Simulation summary

Nb2RhIr (P4/mmm) by r2SCAN -> E_hull 26 meV atom⁻¹, atomization energy per atom 6.88 eV per atom, DOS at EF 0.78 per eV per atom, bare Sommerfeld coefficient 7.36 mJ/(mol K²), crystallographic density Dx 12.69 g/cm^3, energy of formation including the spin-orbit interaction -0.527 eV per atom
orthorhombic Al1 Si2 Tm2 (Immm) by r2SCAN -> E_hull 0.0 meV atom⁻¹, DOS at EF 0.46 per eV per atom, bare Sommerfeld coefficient 5.40 mJ/(mol K²), crystallographic density Dx 7.20 g/cm^3
orthorhombic Au1 Ca1 Ni1 (Imma) by PBEsol+DMFT -> Sommerfeld constant 3.441 mJ/(mol K²)
cubic Ir1 Rh3 Sb4 Ti4 (P-43m) by PBEsol -> average linear thermal expansion coefficient at 300 K 6.938 ppm/°C, Grüneisen γ(300 K) 1.629, Cp(300 K) 281.3 J/(mol K), absolute entropy at 298.15 K 365.5 J/(mol K), linear birefringence (e-ray index minus o-ray index) 0.000
monoclinic Hf1 N4 Ti2 (C2/m) by PET-MAD, harmonic, at constant volume, on a structure that the potential relaxed and DFT didn't -> harmonic heat capacity at 298 K by a learned potential 122.5 J/(mol K)
monoclinic Ba3 Pt2 Zn4 (C2/m) by r2SCAN -> E_hull 37 meV atom⁻¹, atomization energy per atom 3.14 eV per atom, DOS at EF 0.67 per eV per atom, bare Sommerfeld coefficient 14.31 mJ/(mol K²), crystallographic density Dx 7.33 g/cm^3, energy of formation including the spin-orbit interaction -0.522 eV per atom
monoclinic Si2 Sr1 Zn2 (P21/m) by r2SCAN -> E_hull 41 meV atom⁻¹, atomization energy per atom 3.13 eV per atom, DOS at EF 0.14 per eV per atom, bare Sommerfeld coefficient 1.65 mJ/(mol K²), crystallographic density Dx 4.78 g/cm^3
tetragonal Ce1 Cr1 O1 P1 (P4/nmm) by r2SCAN -> E_hull 0.0 meV atom⁻¹, atomization energy per atom 5.51 eV per atom, DOS at EF 0.73 per eV per atom, bare Sommerfeld coefficient 6.88 mJ/(mol K²), crystallographic density Dx 6.08 g/cm^3